Computed values

Within rev-vdW-DF2, monoclinic WMoO6 [Pm, No. 6] is found to have a unit cell volume (8 atoms) of 101.8 Å³.
cubic Ba2TiPtO6 [Fm-3m, No. 225] was studied in PET-OMAD-S (machine-learned potential), where its unit cell volume (Z = 4) equals 507.1 Å³.